formula  symmetry  functional  color coordinate L*  a* coordinate in CIELAB color space  b* coordinate in CIELAB colour space  CIELAB chroma C*
PtRh₂V  Ama2, #40  r2SCAN meta-GGA  88  -1  0.00  1
Sc3Ag4Si4  Immm  r2SCAN meta-GGA  77  1  2  3
Ir₂La₆SeS₃  C2/m, #12  r2SCAN+rVV10  59  -4  -12  13
Fe3Pt2  P4/mmm  r2SCAN meta-GGA  81  -2  1  2
Sn₃Ag₂Sr₂  Cmcm, #63  r2SCAN meta-GGA  76  -3  -1  3
InPt₄Sc₃  R3̄m, #166  r2SCAN meta-GGA  74  8  22  23
Co₂La₅B₆  R3̄m, #166  r2SCAN meta-GGA  80  1  -1  2
Au₄Sc₂YSi₄  Immm, #71  r2SCAN meta-GGA  77  -1  3  3